trigonal ZrSi<sub>2</sub>Ge<sub>3</sub> (No. 156)
functional: hybrid DFT (HSE06)
unit-cell volume (12 atoms): 285.7 Å³
volume per atom: 23.81 Å³

monoclinic ZrSi<sub>2</sub>O<sub>6</sub> (No. 15)
functional: MACE-MPA-0 (machine-learned potential)
unit-cell volume (36 atoms): 479.7 Å³
volume per atom: 13.32 Å³

monoclinic AlAu<sub>3</sub>Ag (No. 8)
functional: PET-OMAD-S (machine-learned potential)
unit-cell volume: 164.3 Å³
number of atoms in the cell: 10

Mn2CoZn (F-43m)
functional: MACE-MPA-0 (machine-learned potential)
unit-cell volume: 194.1 Å³
number of atoms in the cell: 16

tetragonal GaRh<sub>2</sub>U<sub>2</sub> (No. 127)
functional: DFT (LDA)
remark: doubtful
unit-cell volume: 183.0 Å³
number of atoms in the cell: 10
volume per atom: 18.30 Å³

rhombohedral lithium hexafluoroantimonate(V) (No. 148)
functional: PET-MAD-S 1.6+D3(BJ) (machine-learned potential)
unit-cell volume (hexagonal axes): 291.7 Å³
number of formula units Z: 3
volume per atom: 12.15 Å³

tetragonal OsLa<sub>6</sub>K<sub>4</sub>I<sub>14</sub> (No. 128)
functional: r²SCAN+rVV10
unit-cell volume (50 atoms): 2159 Å³

CoNi9 (Cmcm)
functional: DFT (r2SCAN)
unit-cell volume: 424.4 Å³
number of atoms in the cell: 40
volume per atom: 10.61 Å³

Ag5Cu2Au (P1)
functional: EAM (force field)
unit-cell volume: 255.1 Å³
number of atoms in the cell: 16

tetragonal Mo<sub>4</sub>Nb<sub>5</sub>Ta<sub>3</sub> (No. 139)
functional: BEEF-vdW
unit-cell volume: 416.2 Å³
number of formula units Z: 2

Ni (Fm-3m)
functional: DFT (LDA)
unit-cell volume: 40.08 Å³
number of atoms in the cell: 4

trigonal Hf<sub>2</sub>YN<sub>3</sub> (No. 164)
functional: DFT (LDA)
unit-cell volume (Z = 1): 71.71 Å³

monoclinic FeAg<sub>3</sub>OF<sub>4</sub> (No. 7)
functional: r²SCAN+U
unit-cell volume: 240.3 Å³
number of formula units Z: 2

tetragonal BaP<sub>2</sub> (No. 141)
functional: DFT (r2SCAN)
unit-cell volume: 301.2 Å³
number of atoms in the cell: 12
volume per atom: 25.10 Å³

body-centered cubic silver orthophosphate
functional: optB86b-vdW
unit-cell volume (16 atoms): 219.0 Å³

cubic perovskite caesium calcium bromide
functional: DFT (r2SCAN)
unit-cell volume (5 atoms): 186.6 Å³